With r2SCAN meta-GGA, we obtain for epsilon-Au3In (external pressure of 3 GPa) a DOS within ~0.2 eV of EF of 0.286 states/eV per atom.
Calculations on La3NbS5 (space group No. 62) with r²SCAN+rVV10 yield a maximum local moment m_max of 0.93 μ_B, a magnetisation μ0M of 0.00 T, a magnitude of the spin polarization at the Fermi level of 0.00 % and an energy of the lowest non-ferromagnetic order relative to the ferromagnetic state of -39.6 meV per magnetic atom.
Calculations on VPd12Te3 (space group No. 123) with r2SCAN meta-GGA yield a size of the spin moment per vanadium atom with spin-orbit interaction included of 1.69 μ_B.
With r²SCAN+rVV10, we obtain for Cu2WTe4 (space group No. 111) (T = 600 K) a frequency below which phonons contribute 50% of κL in 100 nm grains of 34 cm-1 and a frequency below which phonons contribute 90% of κL in 100 nm grains of 85 cm-1.